Computed values

Crystal & Space group & Theory & Result \\
\hline
Co2FeW & #123 & r2SCAN+SOC & μ_orb of Fe (spins ∥ c) 0.070 μB; μ_orb of Co (spins ∥ c) 0.002 μB \\
FeRuRh2 & P4/mmm & r2SCAN+SOC & μ_orb of Fe (spins ∥ c) 0.048 μB \\
Co3LaB2 & #191 & r2SCAN+SOC & local orbital moment on Co for spin quantisation along the a axis 0.024 μB \\
CrRb2O3 & #15 & r2SCAN+SOC & orbital moment μ_L of Cr for b-axis magnetisation -0.030 μB \\
AuV2TaN & #123 & r2SCAN+SOC & μ_orb of V (spins ∥ c) -0.039 μB \\
Zn6MnHf2 & #164 & r2SCAN+SOC & local orbital moment on Hf for spin quantisation along the a axis 0.002 μB \\
TiMg2Sc2 & #139 & r2SCAN+SOC & μ_orb of Ti (spins ∥ c) -0.010 μB \\
Ir5FeNb2 & #38 & r2SCAN+SOC & local orbital moment on Fe for spin quantisation along the a axis 0.074 μB \\
RuCo2Cr & #123 & r2SCAN+SOC & μ_orb of Cr (spins ∥ c) -0.008 μB; μ_orb of Co (spins ∥ c) 0.074 μB; local orbital moment on Cr for spin quantisation along the a axis -0.003 μB; local orbital moment on Co for spin quantisation along the a axis 0.076 μB \\
Fe4Co & I4/mmm & r2SCAN+SOC & μ_orb of Co (spins ∥ c) 0.060 μB; local orbital moment on Co for spin quantisation along the a axis 0.061 μB \\
Sn3Co2 & #194 & r2SCAN+SOC & μ_orb of Co (spins ∥ c) 0.037 μB; local orbital moment on Co for spin quantisation along the a axis 0.074 μB \\
Cr4HfSc & #22 & r2SCAN+SOC & μ_orb of Cr (spins ∥ c) -0.034 μB; orbital moment μ_L of Cr for b-axis magnetisation -0.033 μB \\
Ni3Co2 & #43 & r2SCAN+SOC & local orbital moment on Co for spin quantisation along the a axis 0.071 μB; orbital moment μ_L of Co for b-axis magnetisation 0.075 μB \\
FeYO4 & #141 & r2SCAN+SOC & μ_orb of O (spins ∥ c) 0.001 μB; local orbital moment on O for spin quantisation along the a axis 0.003 μB \\
CoFe2MnP2 & #26 & r2SCAN+SOC & local orbital moment on Co for spin quantisation along the a axis -0.002 μB; μ_orb of Co (spins ∥ c) -0.004 μB \\
Sn4CuFe & #140 & r2SCAN+SOC & μ_orb of Fe (spins ∥ c) 0.081 μB; local orbital moment on Fe for spin quantisation along the a axis 0.080 μB \\